crystal; space group; method; max. AM spin splitting [eV]; avg. altermagnetic splitting ΔE_avg [eV]; energy of the lowest non-altermagnetic order relative to the lowest altermagnetic order [meV per magnetic atom]
CoPd2F6; P4_2/mnm; r²SCAN+U; 0.20; 0.036; 10.6